Calculated properties

LiCaVO4 (Cc) / r²SCAN+rVV10 / cell volume (Z = 4) 341.0 Å³